Calculated properties

* W-Zn compound WZn (P21/m): PET-MAD-S 1.6 (machine-learned potential) cell volume (Z = 2) 59.21 Å³, volume per atom 14.80 Å³
* Ti-In compound Ti3In (Pm-3m): DFT (LDA) cell volume 67.46 Å³, number of atoms in the cell 4